Calculated properties

| Formula | Space group | Case | Method | Computed band gap [eV] |
|---|---|---|---|---|
| TaNb₂O₆ | #14 | - | HSE06 | 1.07 |
| InVO₄ (indium vanadate) | #216 | lattice fixed to that of InTaO₄ | HSE06 | 4.49 |